DFT results

## KO₁₂P₃U₂ (space group #167)
r²SCAN+U results
distance to the next valence band of its spin: 0.00 eV
distance to the valence top of the other spin: 2.09 eV

## NbV2Sn (space group Ama2)
r2SCAN meta-GGA results
nearest neighbours (Nb–V): 2.55 Å
nearest neighbours (V–V): 2.55 Å
nearest neighbours (V–Sn): 2.82 Å

## GaGePSr₂ (space group #11)
HSE06 + SOC results
undoped Seebeck coefficient (third, 900 K): -25 μV/K

## Ga₂La₄Mg (space group #166)
r2SCAN meta-GGA results
formation energy: -0.40 eV per atom

## NiPt (space group #166), (10-10)-plane biaxial strain: +0.75%
DFT (PBEsol) results
remark: without LO-TO splitting
highest zone-center phonon frequency: 252 cm⁻¹

## B₂Ba₂O₆Zn (space group #166)
r2SCAN meta-GGA results
field gradient Vzz (Ba): 18.8 ×10²¹ V/m²
field gradient's asymmetry (Ba): 0.00
quadrupole coupling size (Ba): 107 MHz
highest NQR line (Ba): 53.6 MHz
field gradient Vzz (Zn): 0.67 ×10²¹ V/m²
field gradient's asymmetry (Zn): 0.00

## WSSe/molybdenum disulfide heterobilayer
r²SCAN+rVV10 results
binding energy: 17.9 meV/Å²
spacing: 3.50 Å
interface dipole: -0.0769 eV

## (11-20)-oriented Ba₂CuNi surface (space group #160), 4.3 Å thick film
r2SCAN meta-GGA results
work function: 2.45 eV